First-principles data

LaPd8P2 in C2/m was studied in DFT-r2SCAN, where its electrons per atom (filled shells, P 3p) equals 3.4 and its band centre from the Fermi level (filled shells, P 3p) equals -5.09 eV.
Within r2SCAN+D3(BJ), SeO2Cl2 in Fdd2 (at a pressure of 2 GPa) is found to have a volume of 19.8 Å³/atom.
Cm2SeF4 in R-3m was studied in DFT-r2SCAN, where its volume equals 15.7 Å³/atom.
Within DFT-r2SCAN, B2 ScAl is found to have a plasma frequency of 3.67 eV, a rms Fermi velocity of 5.25 ×10⁵ m/s and a resistivity times mean free path of 19.6 ×10⁻¹⁶ Ω m².
amorphous Ga31In29Sn21Zn19 oxide was studied in r2SCAN+rVV10 (remark: a learned potential made the glass; this method failed its lab check; its conductivities tend to be low), where its Allen-Feldman thermal conductivity at 300 K equals 0.788 W/(m K) and its thermal diffusivity at 300 K equals 0.309 mm²/s.
ErYO2(CN2) in P3m1 was studied in DFT-r2SCAN (remark: 4f levels left out), where its energy above hull equals 1 meV/atom and its density equals 5.70 g/cm³.
YBiO4 in P2/c was studied in DFT-r2SCAN, where its energy of formation equals -2.21 eV/atom.
Within DFT-r2SCAN, Y2Mo3Si4 (001) in P21/c (outermost layer a half layer of Mo, subsurface Y) is found to have a tensile surface stress averaged over directions of 2.2 N/m.
Within DFT-r2SCAN, BaMg5Al2 in Immm is found to have a permittivity at 633 nm (ε1) of -7.2 and a permittivity at 633 nm (ε2) of 30.
Within DFT (LDA), the (100) surface of BaFeCoP2 in I-4m2 (7.4 Å film) is found to have a net moment of 0.13 μB/atom.
Mg2CdSc6Ga3 in Cmmm was studied in DFT-PBEsol, where its volume equals 19.9 Å³/atom.
CaTa4N6 in Cmcm was studied in DFT-r2SCAN, where its states at the Fermi level equals 0.16 per eV per atom.
Ba2LaPaAs4 in P2/m was studied in r2SCAN+rVV10, where its electrons per atom (filled shells, Ba 5p) equals 6.0, its band centre from the valence band top (filled shells, Ba 5p) equals -13.11 eV, its electrons per atom (filled shells, La 5d) equals 1.9, its electrons per atom (filled shells, La 4f) equals 0.2, its band centre from the valence band top (filled shells, La 4f) equals -1.00 eV and its electrons per atom (filled shells, Pa 6d) equals 2.9.
Sn3Ge7Si2 in Cm was studied in SCAN (remark: doubtful: it includes the strain energy of another functional's geometry), where its energy of formation equals 0.11 eV/atom.
ZnB4N4 in P-3m1 was studied in DFT-r2SCAN, where its net moment equals 0.00 μB/atom.
double perovskite Ca2FeReO6 (010) (outermost layer a half layer of O, subsurface a half layer of O, Ca, O, FeRe, O, Ca, 2 O, 2 O and Ca) was studied in DFT-r2SCAN, where its surface energy equals 1.02 J/m2.
Ca3SiO4Br2 in P-1 was studied in DFT-r2SCAN, where its energy above hull equals 17 meV/atom, its cohesive energy equals 5.51 eV/atom and its density equals 3.45 g/cm³.
Within DFT-HSE06, Cu5Co19O32 in Cm is found to have a sizes of the largest moments within atomic spheres (Co) of 2.48 μB and a sizes of the largest moments within atomic spheres (Cu) of 0.75 μB.
Sr2Y2LiAgSe6 in Amm2 was studied in DFT-HSE06, where its lowest optical phonon at the zone centre (negative if imaginary) equals 39.35 cm⁻¹.
IrO2 (100) with a Nb3Si2 (100) overlayer was studied in r2SCAN+rVV10, where its work of separation equals 4.63 J/m², its shortest distance across equals 1.74 Å and its contact potential equals -2.75 eV.
Within PET-MAD-S 1.6 (machine-learned potential), ZrTaAlC in P-6m2 is found to have a lowest optical phonon at the zone centre (negative if imaginary) of 65.31 cm⁻¹.
Within r2SCAN with HSE06 band edges, InP (001) with a Hf3Rh5 overlayer (remark: this method failed its lab check) is found to have an electron barrier of 0.34 eV and a hole barrier of 1.00 eV.
Within DFT-r2SCAN, Dy2Ni12As7 in P-6 is found to have an elastic constant (C11) of 243 GPa, an elastic constant (C12) of 134 GPa, an elastic constant (C13) of 116 GPa, an elastic constant (C33) of 234 GPa and an elastic constant (C44) of 48.1 GPa.
Within DFT-PBE, PdIn in Pm-3m is found to have a volume of 18.1 Å³/atom.
V3Te (100) in Pm-3n (outermost layer a half layer of V, subsurface V2Te) was studied in DFT-r2SCAN, where its outer atoms move out from slab middle (V) equals -0.33 Å.
Within MACE-MPA-0 (machine-learned potential), K5ClI4 in Immm is found to have a highest zone-centre vibration of the computed cell of 148.7 cm⁻¹.
Within r2SCAN+U, BaSr2MnO5 in I4/mcm is found to have an elastic constant (C11) of 153 GPa, an elastic constant (C12) of 44.7 GPa, an elastic constant (C13) of 61.1 GPa, an elastic constant (C33) of 170 GPa, an elastic constant (C44) of 57.4 GPa and an elastic constant (C66) of 45.2 GPa.
Within DFT-r2SCAN, MgZr4SnC2 in P-6m2 is found to have a resistivity times mean free path along worst axis of 75.5 ×10⁻¹⁶ Ω m².
LaAgMo2O8 in I-4 was studied in DFT-r2SCAN, where its elastic constant (C11) equals 127 GPa, its elastic constant (C12) equals 71.0 GPa, its elastic constant (C13) equals 56.9 GPa, its elastic constant (C33) equals 115 GPa, its elastic constant (C44) equals 22.9 GPa and its elastic constant (C66) equals 38.3 GPa.
Ag2HgSnS3Te in Cm was studied in DFT-HSE06, where its shortest distance between two atoms equals 2.416 Å.
Within DFT-r2SCAN, Ca_{K} in K2B2ZrO6 in R-3m (1-in-8 replacement) is found to have a net spin moment of the cell of 1 μB and a largest spin moment on one atom of 0.386 μB.
La6ScAg5 in Cmmm was studied in DFT-r2SCAN, where its states at the Fermi level per eV per atom of its element (La 5d) equals 0.98, its states at the Fermi level per eV per atom of its element (La 4f) equals 0.095, its states at the Fermi level per eV per atom of its element (Sc 3d) equals 0.99 and its states at the Fermi level per eV per atom of its element (Ag 4d) equals 0.073.